First-principles data

formula & space group & method & result \\
\hline
ZnSe(110) [F$\bar{4}$3m] on Sr$_{2}$Nb$_{2}$O$_{7}$(010) [Cmc2$_{1}$] & - & r2SCAN+rVV10 with HSE06 band edges & VBM of the film relative to the substrate 2.95 eV; CBM of the film relative to the substrate 1.24 eV \\
La2ScPd3Ga4 & P-4m2 & r²SCAN & free-carrier plasma energy without interband screening 3.82 eV; smallest principal value of unscreened ħω_p 1.89 eV; lowest bulk plasmon energy 13.08 eV; localised surface plasmon Q factor (−ε$_{1}$/ε$_{2}$) for 633 nm light 0.67; α$_{s}$ (opaque sample) 37 %; VLT (10 nm film) 34 % \\
MgTaPd6 & P4/mmm & LAK & N(E) within ~0.2 eV of E$_{F}$ 0.366 states/eV per atom \\
SrMg$_{6}$Zn$_{6}$ & #71 & r²SCAN & free-carrier plasma energy without interband screening 5.36 eV; smallest principal value of unscreened ħω_p 4.93 eV; lowest bulk plasmon energy 11.66 eV; localised surface plasmon Q factor (−ε$_{1}$/ε$_{2}$) for 633 nm light 1.3; α$_{s}$ (opaque sample) 21 %; VLT (10 nm film) 19 % \\
Na$_{3}$Ag$_{3}$CuF$_{8}$ & #12 & r²SCAN & m(Cu) 0.77 μB \\
C$_{11}$H$_{14}$Ag$_{2}$I$_{3}$NS$_{2}$ & #2 & r2SCAN+rVV10 & electron effective mass at 5° from the b axis 3.6 mₑ; effective mass of electrons at an angle of 11° to [10$\bar{1}$] 27 mₑ \\
Rb$_{2}$CuF$_{4}$ & #64 & r2SCAN+U & volume 17.0 Å3/atom \\
C$_{14}$H$_{12}$CdN$_{8}$S$_{2}$ & #2 & r2SCAN with spin–orbit coupling & hole-band spin splitting 0.00 meV; valence-band spin-splitting coefficient α 0.00 eV Å; energy separation of the spin-split conduction bands 0.00 meV; SOC-induced spin-splitting parameter α (conduction band) 0.00 eV Å \\